rock-salt AgF / optB88-vdW (remark: the same as its TO mode, since it is a metal in this method) / LO phonon frequency at Γ 182 cm-1 [observed: zone-centre LO phonon = 9.6 THz, or 320 cm⁻¹ (NaCl structure)]
monoclinic TiS₃ (#11) / r2SCAN0 (remark: the highest of several in any direction) / LO phonon frequency at Γ 609 cm-1